Calculated properties

1. Cu2HgGe0.133Sn0.867S4 in I-42m, No. 121, substitutionally disordered alloy: r²SCAN ⟨d_NN(Ge–S)⟩ 2.27 Å, ⟨d_NN(Sn–S)⟩ 2.44 Å
2. Hf0.952Co0.048S2 in P-3m1, No. 164, substitutionally disordered alloy: r2SCAN+rVV10 ⟨d_NN(Hf–S)⟩ 2.54 Å, ⟨d_NN(Co–S)⟩ 2.36 Å